According to r²SCAN, tetragonal intermetallic TaVW6 (P4/mmm) has a ΔE_hull of 14 meV atom⁻¹, an E_coh of 7.64 eV/atom, a DOS at the Fermi level of 0.37 per eV per atom, a bare linear specific-heat coefficient γb of 7.04 mJ/(mol K²), a density of 17.56 g/cm3 and a formation energy with SOC of -0.076 eV/atom.

At the r²SCAN level, tetragonal zirconium indium antimonide (ZrIn2Sb) (P4mm) shows a ΔE_hull of 113 meV atom⁻¹, an E_coh of 3.58 eV/atom, a DOS at the Fermi level of 0.41 per eV per atom, a bare linear specific-heat coefficient γb of 3.84 mJ/(mol K²), a density of 7.73 g/cm3 and a formation energy with SOC of -0.324 eV/atom.

According to r²SCAN, orthorhombic intermetallic Sc2HfPd5 (Pbam) has a ΔE_hull of 52 meV atom⁻¹, an E_coh of 5.21 eV/atom, a DOS at the Fermi level of 0.54 per eV per atom, a bare linear specific-heat coefficient γb of 10.08 mJ/(mol K²), a density of 9.78 g/cm3 and a formation energy with SOC of -0.841 eV/atom.

At the r²SCAN level, hexagonal intermetallic YPd3Ga2 (P63/mmc) shows a ΔE_hull of 0.0 meV atom⁻¹, an E_coh of 4.54 eV/atom, a DOS at the Fermi level of 0.39 per eV per atom, a bare linear specific-heat coefficient γb of 5.52 mJ/(mol K²) and a density of 8.86 g/cm3.

According to r²SCAN, monoclinic intermetallic CaFeAl11 (C2/m) has a ΔE_hull of 39 meV atom⁻¹, an E_coh of 3.68 eV/atom, a DOS at the Fermi level of 0.41 per eV per atom, a bare linear specific-heat coefficient γb of 12.5 mJ/(mol K²) and a density of 3.01 g/cm3.

According to r²SCAN, orthorhombic intermetallic TiRh2Al8 (Immm) has a ΔE_hull of 36 meV atom⁻¹, an E_coh of 4.66 eV/atom, a DOS at the Fermi level of 0.28 per eV per atom, a bare linear specific-heat coefficient γb of 7.4 mJ/(mol K²) and a density of 4.63 g/cm3.

According to r²SCAN, Nb2CrCo3 (R-3m) has a ΔE_hull of 83 meV atom⁻¹, an E_coh of 5.09 eV/atom, a DOS at the Fermi level of 0.96 per eV per atom, a bare linear specific-heat coefficient γb of 13.50 mJ/(mol K²) and a density of 8.72 g/cm3.

According to r²SCAN, hexagonal intermetallic TiCuGa (P-6m2) has a ΔE_hull of 8 meV atom⁻¹, an E_coh of 4.18 eV/atom, a DOS at the Fermi level of 0.62 per eV per atom, a bare linear specific-heat coefficient γb of 4.41 mJ/(mol K²) and a density of 6.98 g/cm3.